YNi3 on 4H-SiC(000-1) | DFT-r2SCAN | interface energy 1.06 J/m2
ordered MgSi0.5Ge0.5N2 in Pc | DFT-PBEsol | direction-averaged optical dielectric constant 4.715 | directionally averaged long-wavelength refractive index 2.171